DFT results

* cubic gallium(III) arsenide, C_As–Li_i complex: HSE06 hybrid DFT complex binding energy for p-type limit, E_F = E_v (energy cost of separating the pair) 0.25 eV, complex binding energy for E_F = E_v + E_g/2 (energy cost of separating the pair) 0.25 eV, complex binding energy for n-type limit, E_F = E_c (energy cost of separating the pair) 0.25 eV, complex binding energy for neutral defects (energy cost of separating the pair) 1.60 eV
* β-trisilicon tetranitride, Ge_Si–Si_N complex: HSE06 hybrid DFT (remark: some electrons of Ge_Si–Si_N(-3) may be the host's own; Ge_Si–Si_N can rearrange into a lower defect) complex binding energy for Ge_Si^{2-} + Si_N^{-} -> (Ge_Si–Si_N)^{3-} (energy cost of separating the pair) 1.03 eV
* indium gallium zinc oxide in P2/m, Vac_O–Vac_O complex, ordered alloy: PBE0 complex binding energy for Vac_O^{0} + Vac_O^{2+} -> (Vac_O–Vac_O)^{2+} (energy cost of separating the pair) 0.88 eV, complex binding energy for Vac_O^{0} + Vac_O^{0} -> (Vac_O–Vac_O)^{0} (energy cost of separating the pair) 0.15 eV
* cubic indium(III) phosphide in F-43m, O_P–Se_P complex: HSE06 hybrid DFT (remark: the host may rearrange around O_P–Se_P(0)) complex binding energy for n-type limit, E_F = E_c (energy cost of separating the pair) 0.54 eV, complex binding energy for neutral defects (energy cost of separating the pair) 0.54 eV
* CuAu-type In0.5Ga0.5As, Zn_Ga–Vac_In complex, ordered alloy: HSE06 hybrid DFT (remark: Zn_Ga–v_In(0) can rearrange into a lower defect; the host may rearrange around Zn_Ga–v_In(0); v_In can rearrange into a lower defect) complex binding energy for p-type limit, E_F = E_v (energy cost of separating the pair) 1.00 eV, complex binding energy for E_F = E_v + E_g/2 (energy cost of separating the pair) 0.45 eV, complex binding energy for n-type limit, E_F = E_c (energy cost of separating the pair) -0.35 eV, complex binding energy for neutral defects (energy cost of separating the pair) 1.00 eV
* c-elemental silicon, Te_Si–H_i complex: r2SCAN meta-GGA complex binding energy for Te_Si^{2+} + H_i^{-} -> (Te_Si–H_i)^{+} (energy cost of separating the pair) 1.91 eV
* wurtzite zinc(II) oxide, N_O–Li_i complex: r2SCAN meta-GGA complex binding energy for N_O^{0} + Li_i^{+} -> (N_O–Li_i)^{+} (energy cost of separating the pair) 0.10 eV, complex binding energy for N_O^{-} + Li_i^{+} -> (N_O–Li_i)^{0} (energy cost of separating the pair) 0.64 eV
* wurtzite gallium(III) nitride, Be_Ga–Si_Ga complex: HSE06 hybrid DFT complex binding energy for Be_Ga^{-} + Si_Ga^{+} -> (Be_Ga–Si_Ga)^{0} (energy cost of separating the pair) 0.48 eV
* rutile SnO2 in P42/mnm, F on O's site next to interstitial H: HSE06 hybrid DFT complex binding energy for p-type limit, E_F = E_v (energy cost of separating the pair) -0.33 eV, complex binding energy for E_F = E_v + E_g/2 (energy cost of separating the pair) -0.33 eV, complex binding energy for n-type limit, E_F = E_c (energy cost of separating the pair) -0.33 eV, complex binding energy for neutral defects (energy cost of separating the pair) -0.33 eV
* monoclinic gallia, Cl_O–H_i complex: r2SCAN meta-GGA complex binding energy for Cl_O^{+} + H_i^{+} -> (Cl_O–H_i)^{2+} (energy cost of separating the pair) -0.34 eV
* h-boron nitride in P63/mmc, Al_B–C_B complex: HSE06 hybrid DFT (remark: some electrons of Al_B–C_B(-2) may be the host's own; the host may rearrange around Al_B–C_B(-2); some electrons of Al_B(-2) may be the host's own) complex binding energy for Al_B^{2-} + C_B^{0} -> (Al_B–C_B)^{2-} (energy cost of separating the pair) 0.28 eV
* cuprite (dicopper oxide), Zn_Cu–Vac_O complex: HSE06 hybrid DFT complex binding energy for Zn_Cu^{+} + Vac_O^{0} -> (Zn_Cu–Vac_O)^{+} (energy cost of separating the pair) 0.24 eV, complex binding energy for Zn_Cu^{0} + Vac_O^{0} -> (Zn_Cu–Vac_O)^{0} (energy cost of separating the pair) 0.22 eV, complex binding energy for Zn_Cu^{-} + Vac_O^{0} -> (Zn_Cu–Vac_O)^{-} (energy cost of separating the pair) 0.33 eV